## delafossite RhAgO2 (R-3m), temperature: 300
Boltzmann equation in r²SCAN results
mean lattice thermal conductivity in r2SCAN at 300 K: 61.7 W/(m K)
lattice thermal conductivity in its worst direction at 300 K by the Boltzmann equation in r2SCAN: 39.20 W/(m K)
ratio of the best direction's lattice thermal conductivity to the worst's at 300 K by the Boltzmann equation in r2SCAN: 1.86
mean width of the phonons, as a share of their frequency, at 300 K by the Boltzmann equation in r2SCAN: 0.7 %
share of the lattice thermal conductivity that is tunnelling between modes at 300 K by the Boltzmann equation in r2SCAN: 0.0 %

## Li6O2(O2) (C2/m), temperature: 300
Boltzmann equation in r²SCAN results
mean lattice thermal conductivity in r2SCAN at 300 K: 7.16 W/(m K)
lattice thermal conductivity in its worst direction at 300 K by the Boltzmann equation in r2SCAN: 6.08 W/(m K)
ratio of the best direction's lattice thermal conductivity to the worst's at 300 K by the Boltzmann equation in r2SCAN: 1.35
mean width of the phonons, as a share of their frequency, in r2SCAN at 300 K: 3.8 %
share of the lattice thermal conductivity that is tunnelling between modes at 300 K by the Boltzmann equation in r2SCAN: 12 %